Calculated properties

Formula & Space group & Theory & Remark & Net moment [μB per formula unit] \\
\hline
Ti2GeO5 & Imma & r²SCAN+U+rVV10 & - & 0.00 \\
FePd3 & I4/mmm & r²SCAN & - & 4.18 \\
FeIr3Zn2 & Cmmm & GGA-PBEsol & other calculations of this phase find no net moment & 3.86 \\
terbium chromite (TbCrO3) & Pnma & r²SCAN+U & 4f moments left out & 0.00 \\
Mo3InO9 & P6mm & HSE & another spin order may be lower & 1.00 \\
RuCoCuGa & P4mm & HSE & another spin order may be lower & 2.84 \\
Ir2SiO7 & I41/a & r²SCAN+rVV10 & - & 0.00 \\
Y2TiIn2 & Immm & r²SCAN & doubtful: two programs disagree under PBEsol; another spin order may be lower & 2.19 \\
Ti6ON & P-31c & r²SCAN & - & 0.00 \\
TiFe5 & F-43m & HSE & doubtful & 12.16 \\
CuZr2MoN4 & P63/mmc & r²SCAN & - & 0.00 \\
CaMgTe2 & Pna21 & r²SCAN & - & 0.00 \\
MgSi(BO3)2 & R-3 & r²SCAN & - & 0.00 \\
U2ReSi3 & P63/mmc & r²SCAN & - & 2.98 \\
AgCd2GaTe2S2 & Fmm2 & r²SCAN+rVV10 & - & 0.00 \\
AgCo3 & Pm-3m & GGA-PBE & another spin order may be lower & 5.23 \\
Mg2TaVO6 & R3 & r²SCAN+U & - & 0.00 \\
Ba2ZnV2O8 & P21/c & r²SCAN+U & - & 0.00 \\
L10 CoNi & - & mBEEF & - & 2.53 \\
ZrAl4C4 & P-3m1 & r²SCAN & - & 0.00 \\
Ti36SnSi17N18 & P-6m2 & GGA-PBEsol & - & 0.00 \\
AlF3·H2O & Cm & r²SCAN+rVV10 & - & 0.00 \\
inverse Heusler Fe2NiSi & - & r²SCAN-L & - & 5.07 \\
MgIn2GeSb4 & I-42m & r²SCAN+rVV10 & - & 0.00 \\